| Compound | Space group | Theory | Result |
|---|---|---|---|
| Fe$_{2}$CuAl | I4/mmm | r²SCAN | ρλ figure of merit along the worst transport axis 11.1 ×10⁻¹⁶ Ω m²; transport spin polarization P$_{t}$ 63 % |
| Ti2VPd9 | P4/mmm | r²SCAN | ρλ figure of merit along the worst transport axis 66.5 ×10⁻¹⁶ Ω m² |
| Y$_{5}$CuBi$_{3}$ | P$\bar{6}$2m | r²SCAN+rVV10 | ρλ figure of merit along the worst transport axis 40.0 ×10⁻¹⁶ Ω m²; transport spin polarization P$_{t}$ 11 % |
| YMg3Ag2 | P6/mmm | r²SCAN | ρλ figure of merit along the worst transport axis 20.3 ×10⁻¹⁶ Ω m² |
| Pd2TiTe3 | P21/m | r²SCAN+rVV10 | ρλ figure of merit along the worst transport axis 57.4 ×10⁻¹⁶ Ω m² |
| La4PtTeSe2 | P2/m | r²SCAN+rVV10 | ρλ figure of merit along the worst transport axis 47.9 ×10⁻¹⁶ Ω m² |
| Ni$_{6}$ZnAl$_{5}$ | Cmmm | r²SCAN | ρλ figure of merit along the worst transport axis 8.31 ×10⁻¹⁶ Ω m² |
| Sb$_{4}$PTe$_{7}$ | P$\bar{3}$m1 | r²SCAN+rVV10 | ρλ figure of merit along the worst transport axis 86.3 ×10⁻¹⁶ Ω m² |
| CoInTaS$_{3}$ | P2$_{1}$/m | r²SCAN | ρλ figure of merit along the worst transport axis 250 ×10⁻¹⁶ Ω m²; transport spin polarization P$_{t}$ 7 % |
| WMo$_{2}$ | Cmmm | r²SCAN | ρλ figure of merit along the worst transport axis 8.18 ×10⁻¹⁶ Ω m² |
| Ti$_{2}$Ni$_{2}$Zn$_{3}$ | R$\bar{3}$m | r²SCAN | ρλ figure of merit along the worst transport axis 33.6 ×10⁻¹⁶ Ω m² |
| AgSe4 | P21/c | r²SCAN+rVV10 | ρλ figure of merit along the worst transport axis 74.9 ×10⁻¹⁶ Ω m² |
| Sc$_{2}$Co$_{5}$P$_{3}$ | Cmc2$_{1}$ | r²SCAN | ρλ figure of merit along the worst transport axis 122 ×10⁻¹⁶ Ω m²; transport spin polarization P$_{t}$ 31 % |
| PtAuTe$_{4}$ | C2/m | r²SCAN+rVV10 | ρλ figure of merit along the worst transport axis 28.5 ×10⁻¹⁶ Ω m² |
| TaPd$_{6}$Au$_{5}$ | Cmmm | r²SCAN | ρλ figure of merit along the worst transport axis 21.4 ×10⁻¹⁶ Ω m² |
| MgZrTi2C | P4/mmm | r²SCAN | ρλ figure of merit along the worst transport axis 47.8 ×10⁻¹⁶ Ω m² |
| CoNi$_{5}$Pt$_{6}$ | Cmmm | r²SCAN | ρλ figure of merit along the worst transport axis 7.21 ×10⁻¹⁶ Ω m²; transport spin polarization P$_{t}$ 28 % |
| Sc3Mg13 | Amm2 | r²SCAN | ρλ figure of merit along the worst transport axis 28.6 ×10⁻¹⁶ Ω m² |
| Au2InAl3 | P-4m2 | r²SCAN | ρλ figure of merit along the worst transport axis 12.5 ×10⁻¹⁶ Ω m² |
| La2Pd8As | Amm2 | r²SCAN | ρλ figure of merit along the worst transport axis 42.1 ×10⁻¹⁶ Ω m² |
| Y$_{2}$Cr$_{4}$Ga$_{3}$C$_{3}$ | C2/c | r²SCAN | ρλ figure of merit along the worst transport axis 62.1 ×10⁻¹⁶ Ω m² |
| SrPt$_{2}$Ga | R$\bar{3}$m | r²SCAN | ρλ figure of merit along the worst transport axis 28.3 ×10⁻¹⁶ Ω m² |
| Mo2NiPt8 | C2/m | r²SCAN | ρλ figure of merit along the worst transport axis 15.6 ×10⁻¹⁶ Ω m²; transport spin polarization P$_{t}$ -2 % |
| Zr$_{4}$Co$_{2}$In$_{3}$Sn$_{2}$ | P2/m | r²SCAN | ρλ figure of merit along the worst transport axis 43.2 ×10⁻¹⁶ Ω m² |